Computed values

We ran DFT (r2SCAN) on half-Heusler UPtSn and found that its ΔH$_f$ is -0.70 eV/atom.

When Ga2 Ir2 Mn7 Os1 (space group I$\bar{4}$m2) is calculated with DFT (r2SCAN), the density is 10.94 g/cm^3, the energy relative to competing phases is -3 meV/atom, the cohesive energy of the solid is 4.56 eV/atom and the D(E$_F$) is 0.33 per eV per atom.

We ran r²SCAN+U on MnV5O12 (space group C2) and found that its electron occupation of the 3d subshell per manganese atom is 5.1, its Mn 3d-band center vs. VBM (occupied states) is -3.71 eV, its electron occupation of the 3d subshell per vanadium atom is 3.0, its V 3d-band center vs. VBM (occupied states) is -5.00 eV, its electron occupation of the 2p subshell per oxygen atom is 4.8 and its O 2p-band center vs. VBM (occupied states) is -4.96 eV.

We ran hybrid DFT (HSE06) on P on Se's site in InSe3 (space group P1) (site 1a at 0.98 0.73 0.35) and found that its (1+/1-) thermodynamic transition level above the valence band edge is 0.48 eV and its (1+/1-) thermodynamic transition level below the conduction band edge is 0.93 eV.

We ran r²SCAN with HSE06 band edges on a film of Cd on CdSe (0001) (remark: this method failed a lab check: a barrier's change between two contacts on one III–V crystal; this method failed a lab check: a barrier's change between two nitrides or other such compounds on Si or Ge) and found that its Φ$_{Bn}$ is -0.0890 eV and its Φ$_{Bp}$ is 1.50 eV.

We ran DFT (r2SCAN) on Ca5 Cu1 Mg1 (space group P4/mmm) and found that its average Bader charge of Ca is 1.09 e, its average Bader charge of Mg is -2.45 e and its average Bader charge of Cu is -2.99 e.

When ZrCu2Ga (space group Fm-3m) is calculated with DFT (PBEsol) (remark: without LO-TO splitting), the highest Γ-point phonon frequency is 214 cm-1.

When Cs3WH8 (space group I-42m) is calculated with DFT (r2SCAN), the distance to the convex hull is 0.0 meV/atom, the cohesive energy of the solid is 2.65 eV/atom, the density is 4.66 g/cm^3 and the ΔH$_f$ (incl. SOC) is -0.250 eV/atom.

When Na3 O4 Pa1 (space group Cmmm) is calculated with r²SCAN shifted to the HSE06 gap, the refractive index along the a axis at 589 nm is 1.70, the b-axis refractive index at 589 nm is 1.84 and the refractive index at 589 nm for light polarized along c is 1.80.

When Ag$_\text{In}$ in Ag1 In1 S2 (space group Pna2$_1$) is calculated with r²SCAN with HSE06 band edges, the N$_{unpaired}$ (q = 0) is 0.00, the N$_{unpaired}$ (q = -1) is 1 and the N$_{unpaired}$ (q = -2) is 0.00.

When the 189Os Mössbauer spectrum of F3 N1 Os1 (space group Cmcm) is calculated with r²SCAN+rVV10, the Os IS (vs. 189Ir source) is -0.84 mm/s.

When C$_{12}$H$_{12}$FeO$_6$ (space group P2$_1$/c) is calculated with r²SCAN+rVV10, the spontaneous magnetization is 0.16 T.

When Hf4Pt4BiSb3 (space group Fmm2) is calculated with rVV10, the ΔH$_f$ is -0.57 eV/atom.

When Ca1 S2 Sn1 (space group P4/mmm) is calculated with hybrid DFT (HSE06), the ΔH$_f$ is -1.32 eV/atom.

When the (001) surface of Ag1 F16 In2 Rb1 Zr2 (space group P$\bar{1}$) is calculated with DFT (r2SCAN), the surface energy per unit area is 0.37 J/m².

When Kr (space group Fm$\bar{3}$m) (at 6 GPa) is calculated with HISS, the calculated band gap E$_g$ is 9.77 eV. When Kr (solid, Fm-3m) at ambient pressure is measured, the band gap is 11.7 eV (from Wannier series limit, n=2 and 3 lines, optical exciton series).

We ran DFT (r2SCAN) on the (101) surface of CoPt2 (space group I4/mmm) (ending in Pt over Pt and, on the other side, ending in Co over Pt) and found that its averaged surface energy E$_{surf}$ is 2.08 J/m² and its mean surface stress (f$_{xx}$ + f$_{yy}$)/2 (tension positive) is 1.5 N/m.

We ran DFT (r2SCAN) on Ba1 O8 Ti1 V2 (space group P$\bar{3}$m1) (remark: has imaginary modes) and found that its most negative phonon frequency is -35 cm-1 and its max. phonon frequency is 1018 cm-1.

We ran r²SCAN+rVV10 on RbAg5Cl8 (space group P-1) and found that its shortest Ag–Cl distance is 2.51 Å and its shortest Rb–Cl distance is 3.39 Å.

We ran DFT (PBEsol) on C1 Pb5 Si1 Sn1 (space group I$\bar{4}$) and found that its calculated band gap E$_g$ is 0.00 eV.

When SrZr7VO16 (space group P1) is calculated with r²SCAN0, the calculated smallest direct band-gap energy E$_g$,dir is 4.55 eV, the density is 5.54 g/cm^3 and the energy relative to competing phases is 61 meV/atom.

When La6Ir3Ga (space group P21/m) is calculated with DFT (r2SCAN), the mean Bader basin volume V$_{Bader}$ of La is 26.2 Å^3, the mean Bader basin volume V$_{Bader}$ of Ir is 35.1 Å^3 and the mean Bader basin volume V$_{Bader}$ of Ga is 37.1 Å^3.

When electrons in Ga1 Ge1 P1 Sr2 (space group P2$_1$/m) is calculated with r²SCAN + spin-orbit coupling (remark: The undoped crystal's own electrons and holes change the coefficient by 10 μV/K or more up to 10¹⁹ per cm³ at 300 K, up to 10²⁰ at 600 K and up to 10²⁰ at 900 K, and the second set's often at heavier doping and lower temperature too. Those values, of which some even have their sign reversed, hang on the gap, and on giving electrons and holes the same relaxation time. r2SCAN usually makes a gap too narrow. HSE06 gives these bands a gap of 0.39 eV), the Seebeck coefficient (1e+18 cm⁻³ doping, 300 K) is -45 uV/K, the Seebeck coefficient (1e+19 cm⁻³ doping, 300 K) is -324 uV/K, the Seebeck coefficient (1e+20 cm⁻³ doping, 300 K) is -170 uV/K and the Seebeck coefficient (1e+21 cm⁻³ doping, 300 K) is -43 uV/K.

When In1 Pd5 Te1 (space group P4/mmm) is calculated with DFT (r2SCAN), the unscreened Drude plasma energy is 3.52 eV, the minimum Drude plasma frequency over polarization directions is 3.43 eV, the −ε′/ε″ (633 nm) is 0.55, the total solar absorptance of an opaque surface is 36 %, the T$_{vis}$ of a 10 nm film is 24 % and the hyperbolic window width is 0.00 eV.